Al₂GeSe (space group I4̄2d, tetragonal) by r2SCAN, harmonic, at constant volume => constant-volume heat capacity at 298 K (r2SCAN, harmonic approximation) 89.6 J/(mol K)